DFT results

According to DFT (PBE), GaAs has a unit-cell volume (8 atoms) of 190.1 Å³ and a volume per atom of 23.76 Å³.
According to HSEsol, AgCd11Zn4Te15F (Cm) has a unit-cell volume of 2063 Å³ and a number of formula units Z of 2.